First-principles data

barium hydride bromide (BaHBr) in P4/nmm
functional: r²SCAN+rVV10
maximum acousto-optic figure of merit M2 for longitudinal waves: 13.39 10⁻¹⁵ s³/kg
highest value of the Brillouin figure n⁷p²/(ρv): 210 10⁻⁹ m² s/kg
pressure coefficient of the mean refractive index: 17.08 10⁻³ per GPa
maximum stress-optic constant C: 6.89 per TPa

wurtzite-stannite Cu2MgSiS4
functional: r²SCAN+rVV10
maximum acousto-optic figure of merit M2 for longitudinal waves: 3.45 10⁻¹⁵ s³/kg
highest value of the Brillouin figure n⁷p²/(ρv): 334 10⁻⁹ m² s/kg
pressure coefficient of the mean refractive index: 4.45 10⁻³ per GPa
maximum stress-optic constant C: 18.2 per TPa

Ho2O2S in P-3m1
functional: r²SCAN+rVV10
maximum acousto-optic figure of merit M2 for longitudinal waves: 1.52 10⁻¹⁵ s³/kg
highest value of the Brillouin figure n⁷p²/(ρv): 100.9 10⁻⁹ m² s/kg
pressure coefficient of the mean refractive index: 2.10 10⁻³ per GPa
maximum stress-optic constant C: 5.27 per TPa